DFT results

half-Heusler LaPtBi (#216) | r²SCAN+rVV10 | unit cell volume 329.0 Å³ | number of atoms in the cell 12
Ga3P2As (#44) | PET-OMat-S (machine-learned potential) | volume of the conventional unit cell 261.4 Å³ | number of formula units Z 2
Ta2TeS4 (P-3m1) | r²SCAN+rVV10 | unit cell volume (7 atoms) 152.8 Å³ | volume per atom 21.83 Å³
ZnN2 (C2/m) | DFT (PBEsol) | cell volume 78.89 Å³ | number of formula units Z 2
TiSeBr (P21/m) | r²SCAN+D4 | volume of the unit cell (Z = 2) 144.2 Å³
FeRh3Al2 (P4/mmm) | optPBE-vdW | conventional cell volume 81.57 Å³ | number of atoms in the cell 6
CrNi3 (#123) | DFT (PBEsol) | volume of the conventional unit cell 41.86 Å³ | number of formula units Z 1
cubic BaTiO3 (#221) | WC | unit cell volume (Z = 1) 63.16 Å³ | volume per atom 12.63 Å³
ordered K0.5Na0.5AgC2N2 (#10) | AM05 | volume of the unit cell (12 atoms) 261.8 Å³ | volume per atom 21.82 Å³
LaAuZnAs2 (#156) | DFT (PBEsol) | unit cell volume 109.8 Å³ | number of atoms in the cell 5
Sn4SbAs2 (#40) | PET-OMat-S (machine-learned potential) | unit cell volume (28 atoms) 889.3 Å³ | volume per atom 31.76 Å³
K2CdSiSe4 (#121) | PET-MAD-S 1.6 (machine-learned potential) | volume of the unit cell 515.9 Å³ | number of atoms in the cell 16